Simulation summary

RbCe2S4 [Pnma] by r2SCAN+rVV10 => dNN(Ce–S) 2.75 Å, dNN(Rb–S) 3.34 Å
Ra2CrTaO6 [Fm-3m] by r2SCAN+U => dNN(Ta–O) 2.02 Å, dNN(Cr–O) 2.07 Å, dNN(Ra–O) 2.89 Å